Calculated properties

According to hybrid DFT (HSE06), triclinic C6H6I2N2O [P-1] has a theoretical band gap Eg of 2.95 eV.

According to r2SCAN+rVV10, hexagonal LaO [P6_3/m] has a lightness in the CIE L*a*b* color space of 71, a CIE 1976 a* coordinate of -3, a CIE 1976 b* coordinate of 24 and a CIELAB chroma C* of 24.

At the r2SCAN+rVV10 level, PbTiO3 [C2/m] shows a modulus of elasticity in shear of 38.1 GPa, a Young's modulus of 99.9 GPa, a Poisson ratio of 0.31, a crystallographic density Dx of 7.37 g/cm3, a bulk modulus (K) of 76.8 GPa and a universal anisotropy index A^U of 2.9. As measured, PbTiO3 (P4mm) has a Young's modulus of 81 GPa (298 K) and a density of 7.94 g/cm³. As measured, PbTiO3 (tetragonal perovskite, P4mm) has a Poisson's ratio of 0.2 and a bulk modulus of 82.4 GPa (298 K, Birch-Murnaghan fit with K0' fixed at 4, high-pressure X-ray diffraction).

At the r2SCAN with spin–orbit coupling level, electrons in Ca3Rh8B6 [Fmmm] (remark: The undoped crystal's own electrons and holes change the coefficient by 10 μV/K or more up to 10²¹ per cm³ at 300 K, up to 10²¹ at 600 K and up to 10²¹ at 900 K, and the second set's often at heavier doping and lower temperature too. Those values, of which some even have their sign reversed, hang on the overlap, and on giving electrons and holes the same relaxation time. r2SCAN can close a real gap) shows a thermoelectric power at 300 K and a carrier density of 1e+18 cm⁻³ of 0 μV/K, a thermoelectric power at 300 K and a carrier density of 1e+19 cm⁻³ of 0 μV/K, a thermoelectric power at 300 K and a carrier density of 1e+20 cm⁻³ of 0 μV/K and a thermoelectric power at 300 K and a carrier density of 1e+21 cm⁻³ of 1 μV/K.

At the DFT (r2SCAN) level, trigonal SmH3(10-11) [P-3c1] (outermost layer 2 H, subsurface H and Sm, from the bulk band edges) (remark: 4f levels left out) shows an E_vac − E_VBM of 4.16 eV.

At the DFT (r2SCAN) level, orthorhombic Sc2Ir5Ge [Pbam] shows a V/N of 15.0 Å³ per atom.

According to DFT (r2SCAN), tetragonal Fe3Ir4(101) [I4/mmm] has a surface energy σ of 2.61 J/m2.

At the DFT (r2SCAN) level, orthorhombic Y6MgRu5 [Immm] shows an Y–Ru nearest-neighbor distance of 2.91 Å and an Y–Mg nearest-neighbor distance of 3.06 Å.

At the r2SCAN+rVV10 level, hexagonal GdYH2I4 [P-6m2] shows a valence-band separation Ev1 − Ev2 within the VBM spin channel of 0.21 eV.

According to DFT (r2SCAN), trigonal Sc2AlF9 [P-3m1] has a Pugh's ductility index (B/G) of 2.11, a longitudinal wave velocity of 8.08 km/s, a transverse sound velocity of 4.35 km/s, a vm of 4.86 km/s, a Debye temperature TD of 591 K and a κL,min of 1.6 W m⁻¹ K⁻¹.

According to r2SCAN with spin–orbit coupling, electrons in PbSb2O6 [P-31m] has a largest ratio of power factor to scattering time at 300 K of 2.7 ×10¹⁰ W/(m K² s), a largest ratio of power factor to scattering time at 600 K of 7.2 ×10¹⁰ W/(m K² s) and a largest ratio of power factor to scattering time at 900 K of 13 ×10¹⁰ W/(m K² s).

According to DFT (r2SCAN), Nd2SnS5 [Pbam] (at 600 K) has a κph ∥ a of 0.99 W m⁻¹ K⁻¹, a lattice thermal conductivity κl in the b direction of 1.3 W m⁻¹ K⁻¹ and a c-axis lattice thermal conductivity of 2.0 W m⁻¹ K⁻¹.

At the r2SCAN with HSE06 band edges level, a N-on-O substitution in Wadsley–Roth Nb9O21(PO4) [I-4] (8g (0.05, 0.12, -0.0)) (remark: By its imaginary polar vibration the perfect crystal would distort at 0 K, and these numbers are for the undistorted form) shows a number of unpaired spins in charge state +3 of 0.00, a number of unpaired spins in charge state +2 of 1, a number of unpaired spins in charge state +1 of 0.00 and a number of unpaired spins in charge state -1 of 0.00.

According to hybrid DFT (HSE06), the Zn 2p3/2 core level of brannerite-type ZnV2O6 [C2/m] has a core-level-to-VBM binding energy difference of 1016.18 eV.

At the DFT (r2SCAN) level, MgIrPd2B [P4/mmm] shows a mean Mg Bader volume of 5.8 Å³, a mean Ir Bader volume of 21.9 Å³, a mean Pd Bader volume of 18.4 Å³ and a mean B Bader volume of 5.8 Å³.

According to DFT (r2SCAN), Ca2P2S6 [P21/c] has a square root of the a-axis mean-square displacement of Ca at 298 K of 0.123 Å, a u_rms(Ca) along b at 298 K of 0.113 Å, a 298 K rms displacement ⟨u_c²⟩^(1/2) of calcium atoms of 0.130 Å, a square root of the a-axis mean-square displacement of P at 298 K of 0.096 Å, a u_rms(P) along b at 298 K of 0.093 Å and a 298 K rms displacement ⟨u_c²⟩^(1/2) of phosphorus atoms of 0.100 Å.